When orthorhombic NiAg₂Al₅ (Pmm2) is calculated with PBEsol, the conventional cell volume is 121.7 Å³ and the number of formula units Z is 1.
We ran PBEsol on Fe3Pd3Pt2Ni2 (Pm) and found that its cell volume (10 atoms) is 130.8 Å³.
When fluorite CdF2 (Fm-3m) is calculated with r2SCAN, the cell volume (Z = 4) is 157.8 Å³.
When orthorhombic VRuPdAu (Pmmm) is calculated with PET-OMat-S (machine-learned potential), the unit cell volume (Z = 1) is 59.58 Å³.